DFT results

When F10Mn3 [P-1] is calculated with HSE06, the size of the largest magnetic moment inside any manganese atomic sphere is 3.28 μB. We ran HSE06 on Cl4Cs2F2Nb [C2/m] and found that its size of the largest magnetic moment inside any niobium atomic sphere is 0.42 μB.